Computed values

At the HSE06+SOC level, p-type conduction in lanthanum hafnium oxide La$_{2}$HfO$_{5}$ (space group No. 62) shows a Seebeck coefficient at 300 K (doping 1e+18 per cm³) of 727 μV/K, a Seebeck coefficient at 300 K (doping 1e+19 per cm³) of 528 μV/K, a Seebeck coefficient at 300 K (doping 1e+20 per cm³) of 331 μV/K and a Seebeck coefficient at 300 K (doping 1e+21 per cm³) of 138 μV/K.